First-principles data

crystal	space group	method	remark	result
Ti3Co2Cu	P4/mmm	EAM (force field)	-	unit cell volume 86.15 Å³; number of formula units Z 1
V2Re	P-3m1	r2SCAN meta-GGA	-	volume of the unit cell 81.24 Å³; number of atoms in the cell 6
Rb2I3BrF2	I4mm	PET-MAD-S 1.6+D3(BJ) (machine-learned potential)	-	unit cell volume 531.3 Å³; number of atoms in the cell 16
SnO2 (stannic oxide)	P3221	r2SCAN meta-GGA	-	volume of the conventional unit cell (9 atoms) 150.6 Å³
CaTiO3	Imma	mBEEF	-	conventional cell volume 226.9 Å³; number of atoms in the cell 20
MgHgZn2Te2Se2	P1	GGA-PBEsol	-	cell volume V (8 atoms) 220.8 Å³
BaTa2O6 (barium metatantalate)	P-31m	PET-OMat-S (machine-learned potential)	-	cell volume V 145.2 Å³; number of formula units Z 1
Cd3S2Se	I-4m2	PET-MAD-S 1.6 (machine-learned potential)	-	volume of the unit cell 317.6 Å³; number of formula units Z 2
LaBiAl2O6	R3	r²SCANh	-	cell volume (hexagonal axes) 326.1 Å³; number of formula units Z 3
YMgIr2Ga2	P-3m1	r2SCAN meta-GGA	-	volume of the unit cell (6 atoms) 105.6 Å³; volume per atom 17.60 Å³
Cd2SeTe	P3m1	GGA-PBEsol	doubtful: two programs disagree under PBEsol	conventional cell volume 124.7 Å³; number of atoms in the cell 4
ZrTa3C4	Cmmm	HSE03	-	conventional cell volume 182.6 Å³; number of formula units Z 2
MgLaYAl	F-43m	GGA-PBEsol	-	cell volume V 416.2 Å³; number of atoms in the cell 16
BiInO4	P2/c	r2SCAN meta-GGA	-	unit cell volume (Z = 2) 157.0 Å³
ZrNiAl5	P4/mmm	r2SCAN meta-GGA	-	unit cell volume 112.6 Å³; number of formula units Z 1
LiRh	P-6m2	HSE06 hybrid DFT	-	unit-cell volume 25.81 Å³; number of atoms in the cell 2